DFT results

Crystal & Symmetry & Theory & Maximum ρλ over the transport axes [×10⁻¹⁶ Ω m²] \\
\hline
Pd4Zn & #43 & r2SCAN & 15.8 \\